Simulation summary

formula & symmetry & case & method & result \\
\hline
Ir$_{3}$S$_{8}$ & No. 148 & - & r2SCAN & lowest ω$_{opt}$(Γ) (< 0 if imaginary) 105.3 cm⁻¹; average linear CTE at room temperature 5.789 10⁻⁶/K; Grüneisen constant γ at room temperature 1.007; C$_{p}$ at room temperature 238.1 J/(mol K); S at 298.15 K 257.3 J/(mol K) \\
NiCeLaSe$_{4}$ & No. 11 & - & r2SCAN & E$_{hull}$ 71 meV per atom; cohesive energy per atom 4.91 eV atom⁻¹; Fermi-level density of states 0.47 per eV per atom; band value of the electronic specific heat coefficient 7.70 mJ/(mol K²); mass per unit volume 6.40 g cm⁻³ \\
NbSeS & No. 164 & P-3m1 order with 12% unlike pairs & PBEsol+DMFT & γ 4.713 mJ/(mol K²) \\
ZnIr$_{3}$Sc$_{2}$ & No. 164 & - & r2SCAN & E$_{hull}$ 13 meV per atom; cohesive energy per atom 5.99 eV atom⁻¹; Fermi-level density of states 0.30 per eV per atom; band value of the electronic specific heat coefficient 4.26 mJ/(mol K²); mass per unit volume 13.09 g cm⁻³; ΔE$_{f}$ with SOC -0.824 eV atom⁻¹ \\
In$_{3}$ZnSr & No. 107 & - & r2SCAN & E$_{hull}$ 0.0 meV per atom; cohesive energy per atom 2.51 eV atom⁻¹; Fermi-level density of states 0.24 per eV per atom; band value of the electronic specific heat coefficient 2.80 mJ/(mol K²); mass per unit volume 6.38 g cm⁻³ \\
PdSc$_{4}$C$_{2}$ & No. 63 & - & r2SCAN & E$_{hull}$ 75 meV per atom; cohesive energy per atom 5.69 eV atom⁻¹; Fermi-level density of states 0.64 per eV per atom; band value of the electronic specific heat coefficient 10.57 mJ/(mol K²); mass per unit volume 4.55 g cm⁻³ \\
Zn$_{9}$Cu$_{2}$La$_{3}$ & No. 71 & - & r2SCAN & E$_{hull}$ 45 meV per atom; cohesive energy per atom 2.65 eV atom⁻¹; Fermi-level density of states 0.53 per eV per atom; band value of the electronic specific heat coefficient 17.4 mJ/(mol K²); mass per unit volume 7.17 g cm⁻³ \\
V2Cr3Ru & R-3m & on the lattice of Ta2Cr3Ru & PBEsol+DMFT & γ 48.072 mJ/(mol K²) \\
Bi$_{2}$CdAm & No. 139 & - & r2SCAN+rVV10 & cohesive energy per atom 2.77 eV atom⁻¹; Fermi-level density of states 0.40 per eV per atom; band value of the electronic specific heat coefficient 3.76 mJ/(mol K²); mass per unit volume 11.32 g cm⁻³; ΔE$_{f}$ with SOC -0.471 eV atom⁻¹ \\
CH5ClNO3PZn & P21/c & - & r2SCAN+rVV10 & vibrational entropy at 50 K 21 J/(mol K); vibrational entropy at 100 K 60 J/(mol K); vibrational entropy at 200 K 131 J/(mol K); vibrational entropy at 298 K 188 J/(mol K); vibrational entropy at 600 K 321 J/(mol K); vibrational entropy at 1000 K 446 J/(mol K) \\
AlMn$_{2}$Na$_{5}$F$_{12}$ & No. 2 & - & a learned potential, harmonic, at constant volume, on a structure that the potential relaxed and DFT didn't & MLIP harmonic C$_{V}$(298 K) 428 J/(mol K) \\
Ir$_{3}$Co & No. 221 & - & PBEsol+DMFT & γ 16.864 mJ/(mol K²) \\